DFT results

amorphous In64Si20Zn16 oxide was studied in r2SCAN+rVV10 (remark: a learned potential made the glass), where its mass density (ρ) equals 5.886 g/cm^3, its Young's modulus E equals 100.248 GPa, its mean cation coordination number equals 5.154, its avg. bond length equals 2.055 angstrom and its formation energy relative to the pure elements equals -2.035 eV atom⁻¹.

rhombohedral Ge3Te4 (space group No. 160) was studied in rev-vdW-DF2, where its calculated density equals 5.84 g/cm^3, its ΔE vs. competing phases equals 82 meV/atom and its DOS at E_F equals 0.53 per eV per atom.

Within r²SCAN, tetragonal InY (space group No. 123) is found to have a calculated density of 6.42 g/cm^3.

rhombohedral SnGaRh4Sc2 (space group No. 166) was studied in r²SCAN, where its calculated density equals 9.17 g/cm^3.

rock-salt cobalt monohydride was studied in r²SCAN, where its calculated density equals 7.42 g/cm^3 and its E_coh equals 3.45 eV atom⁻¹.

Within r²SCAN, tetragonal NbSnSrN3 (space group No. 129) is found to have a calculated density of 5.77 g/cm^3, a ΔE vs. competing phases of 26 meV/atom and an E_coh of 5.17 eV atom⁻¹.

orthorhombic CuMn3Ti4 (space group No. 47) was studied in r²SCAN, where its calculated density equals 6.01 g/cm^3.

Within r2SCAN+rVV10, amorphous Sb0.09Se0.91 is found to have a mass density (ρ) of 4.447 g/cm^3 and an avg. bond length of 2.435 angstrom.

Within r²SCAN, V4CrFe (space group P4/mmm) is found to have a calculated density of 6.84 g/cm^3.

Within r²SCAN, Li4OsH6 (space group R-3c) is found to have a calculated density of 3.81 g/cm^3, a ΔE vs. competing phases of -61 meV/atom and an E_coh of 3.05 eV atom⁻¹.

Within r2SCAN+rVV10, orthorhombic PtNa2Te2 (space group No. 36) is found to have a calculated density of 6.16 g/cm^3, a ΔE vs. competing phases of 24 meV/atom and an E_coh of 3.46 eV atom⁻¹.

amorphous Hf0.46Si0.3Zr0.15Y0.09O1.955 was studied in r2SCAN+rVV10 (remark: a learned potential made the glass), where its mass density (ρ) equals 6.284 g/cm^3, its Young's modulus E equals 106.315 GPa, its mean cation coordination number equals 5.629, its avg. bond length equals 2.031 angstrom and its formation energy relative to the pure elements equals -3.480 eV atom⁻¹.

Within r2SCAN+rVV10, Sr2GaSe4 (space group P21/c) is found to have a calculated density of 4.88 g/cm^3, a ΔE vs. competing phases of 30 meV/atom and an E_coh of 4.14 eV atom⁻¹.

NiSi5P4 (space group P21) was studied in r²SCAN, where its calculated density equals 3.01 g/cm^3, its ΔE vs. competing phases equals 26 meV/atom and its E_coh equals 4.38 eV atom⁻¹.

Sc3TiN4 (space group Cmmm) was studied in r²SCAN, where its calculated density equals 4.59 g/cm^3, its ΔE vs. competing phases equals 3 meV/atom, its E_coh equals 6.61 eV atom⁻¹ and its DOS at E_F equals 0.18 per eV per atom.

Within r2SCAN+rVV10, trigonal CuMgLuAs2 (space group No. 156) is found to have a calculated density of 6.97 g/cm^3, a ΔE vs. competing phases of 31 meV/atom and an E_coh of 4.25 eV atom⁻¹.